DFT results

intermetallic CuAu$_{7}$Al$_{2}$ [I4/mmm, no. 139] by r²SCAN → maximum ρλ over the transport axes 10.9 ×10⁻¹⁶ Ω m²
Lu$_{6}$RuO$_{12}$ (lutetium ruthenium oxide) [R$\bar{3}$, no. 148] by r²SCAN → maximum ρλ over the transport axes 53.8 ×10⁻¹⁶ Ω m², current spin polarisation P 100 %
Sc2AgAu2 [P4/mbm] by r²SCAN → maximum ρλ over the transport axes 16.7 ×10⁻¹⁶ Ω m²
HfTi$_{2}$Si (hafnium titanium silicide) [Cmcm, no. 63] by r²SCAN → maximum ρλ over the transport axes 35.0 ×10⁻¹⁶ Ω m²
intermetallic La$_{2}$MgRu [Cmcm, no. 63] by r2SCAN+rVV10 → maximum ρλ over the transport axes 32.4 ×10⁻¹⁶ Ω m²
intermetallic Au$_{5}$ZnIn [Cmcm, no. 63] by r²SCAN → maximum ρλ over the transport axes 13.4 ×10⁻¹⁶ Ω m²
intermetallic CaIr$_{5}$Zn$_{7}$ [Imm2, no. 44] by r²SCAN → maximum ρλ over the transport axes 34.7 ×10⁻¹⁶ Ω m²
intermetallic BaMg$_{2}$AuGa [I4mm, no. 107] by r²SCAN → maximum ρλ over the transport axes 17.8 ×10⁻¹⁶ Ω m²
Cr2HfS4 [C2/m] by r²SCAN → maximum ρλ over the transport axes 58.8 ×10⁻¹⁶ Ω m², current spin polarisation P 24 %
Mn22GeC6 [P-1] by r²SCAN → maximum ρλ over the transport axes 54.8 ×10⁻¹⁶ Ω m²
intermetallic Ca$_{5}$MgGa$_{6}$ [Immm, no. 71] by r²SCAN → maximum ρλ over the transport axes 35.7 ×10⁻¹⁶ Ω m²
intermetallic Yb$_{3}$Ir$_{3}$Ga$_{8}$ [Immm, no. 71] by r²SCAN → maximum ρλ over the transport axes 28.0 ×10⁻¹⁶ Ω m², current spin polarisation P 15 %
VFe3Si2 [P-3m1] by r²SCAN → maximum ρλ over the transport axes 63.4 ×10⁻¹⁶ Ω m²
intermetallic HfTiPdCu [P4mm, no. 99] by r²SCAN → maximum ρλ over the transport axes 14.3 ×10⁻¹⁶ Ω m²
intermetallic Pd$_{3}$Pt$_{4}$Sn [Pmma, no. 51] by r²SCAN → maximum ρλ over the transport axes 14.7 ×10⁻¹⁶ Ω m²
Ba$_{3}$In$_{2}$PaO$_{9}$ (barium indium protactinium oxide) [P$\bar{3}$m1, no. 164] by r²SCAN → maximum ρλ over the transport axes 92.1 ×10⁻¹⁶ Ω m², current spin polarisation P -95 %
ScRhSi (scandium rhodium silicide) [Pnma, no. 62] by r²SCAN → maximum ρλ over the transport axes 35.6 ×10⁻¹⁶ Ω m²
Ba2ZnInN [P21/m] by r2SCAN+rVV10 → maximum ρλ over the transport axes 93.7 ×10⁻¹⁶ Ω m²
intermetallic ZrTaMn$_{4}$ [R3m, no. 160] by r²SCAN → maximum ρλ over the transport axes 17.8 ×10⁻¹⁶ Ω m², current spin polarisation P 15 %
RbTi$_{2}$Br$_{8}$ (rubidium titanium bromide) [P$\bar{1}$, no. 2] by r2SCAN+U+rVV10 → maximum ρλ over the transport axes 305 ×10⁻¹⁶ Ω m², current spin polarisation P 100 %
intermetallic ScTiCu$_{4}$Ga$_{2}$ [P4/mmm, no. 123] by r²SCAN → maximum ρλ over the transport axes 17.6 ×10⁻¹⁶ Ω m²
Sr$_{2}$Cu$_{4}$SnSb$_{3}$ (strontium copper tin antimonide) [P$\bar{4}$m2, no. 115] by r²SCAN → maximum ρλ over the transport axes 43.8 ×10⁻¹⁶ Ω m²
VWAs$_{4}$ (vanadium tungsten arsenide) [Cm, no. 8] by r²SCAN → maximum ρλ over the transport axes 51.0 ×10⁻¹⁶ Ω m², current spin polarisation P 5 %
intermetallic RhIrPt [P3m1, no. 156] by r²SCAN → maximum ρλ over the transport axes 5.65 ×10⁻¹⁶ Ω m²